Computed values

At the DFT-r2SCAN level, trigonal KLiBe2As2 in P-3m1 shows an electrons per atom (filled shells, K 3p) of 6.0, a band centre from the valence band top (filled shells, K 3p) of -14.58 eV, an electrons per atom (filled shells, As 4s) of 1.3, a band centre from the valence band top (filled shells, As 4s) of -10.44 eV, an electrons per atom (filled shells, As 4p) of 4.0 and a band centre from the valence band top (filled shells, As 4p) of -2.25 eV.